Computed values

PBE predicts that CuScSi (P-62m, hexagonal) has a net moment of 0.00 μB/formula unit.

r2SCAN+rVV10 gives TlSbO3 (P-31m, trigonal) a net moment of 0.00 μB/formula unit.

r2SCAN gives ZrHf5N3 (C2/m, monoclinic) a net moment of 0.00 μB/formula unit.

r2SCAN gives Tb5Se4 (R-3m, rhombohedral) (remark: 4f moments left out; the magnetic order is undecided) a net moment of 0.32 μB/formula unit.

r2SCAN predicts that Li3Nb2WO6 (P-1) has a net moment of 0.00 μB/formula unit.

PBE0 gives CeNaP2Se6 (P2_1/c, monoclinic) a net moment of 1.0 μB/formula unit.

LDA+SOC predicts that UGeSe (I4/mmm, tetragonal) (remark: other calculations of this phase find no net moment) has a net moment of 1.14 μB/formula unit.

LDA predicts that B20 MnSi (P213) has a net moment of 0.72 μB/formula unit.